PET-OMat-S (machine-learned potential) gives monoclinic Pt₂AuCu₂ (No. 12) a volume of the unit cell of 147.1 Å³ and a number of formula units Z of 2. DFT (r2SCAN) predicts that tetragonal ScHf₄Zn₅ (No. 123) has a conventional cell volume (10 atoms) of 177.7 Å³. DFT (PBE) gives tetragonal YIn₂GaN₄ (No. 139) a unit cell volume (Z = 2) of 205.0 Å³. r2SCAN+rVV10 predicts that orthorhombic CsCu₃TiS₄ (No. 21) has a cell volume V of 733.7 Å³ and a number of atoms in the cell of 36. SCAN gives anatase titanium(IV) oxide (No. 141) a cell volume V (Z = 4) of 136.0 Å³. PET-OMAD-S (machine-learned potential) gives half-Heusler MgCuBi a unit-cell volume of 254.0 Å³ and a number of formula units Z of 4. CHGNet 0.3.0+D3(BJ) (machine-learned potential) predicts that monoclinic zinc tantalate (No. 12) has a unit cell volume of 222.0 Å³ and a number of atoms in the cell of 18. DFT (PBEsol) predicts that FeCr2SnO6 (R3) has a unit cell volume (hexagonal axes, Z = 3) of 311.2 Å³. DFT (PBE) gives Pb2ZrHfO6 (P4mm) a unit-cell volume (10 atoms) of 147.3 Å³. DFT (PBEsol) predicts that tetragonal BaYPdNiO₅ (No. 99) has a unit-cell volume of 114.4 Å³, a number of atoms in the cell of 9 and a volume per atom of 12.71 Å³. DFT (r2SCAN) gives tetragonal Mn₂Rh₄GaSb (No. 123) a conventional cell volume (Z = 1) of 116.2 Å³ and a volume per atom of 14.53 Å³. PET-OMAD-S (machine-learned potential) gives rock-salt NaCl (Fm-3m) a volume of the conventional unit cell of 176.6 Å³ and a number of formula units Z of 4.